DFT results

[r2SCAN] IGZO in P2/m, #10, Hf-Zn pair (Hf_In–Zn_Ga), an ordered alloy: association energy (Hf_In^+ + Zn_Ga^0 ⇌ (Hf_In–Zn_Ga)^+, energy released on pairing) = 0.06 eV, association energy (Hf_In^+ + Zn_Ga^- ⇌ (Hf_In–Zn_Ga)^0, energy released on pairing) = 0.35 eV
[HSE06] ordered Hf0.5Zr0.5O2 in Pc, #7, Ga-vacancy pair (Ga_Hf–V_O), an ordered alloy: association energy (EF = Ev + Eg/2, energy released on pairing) = 1.13 eV, association energy (neutral defects, energy released on pairing) = 3.74 eV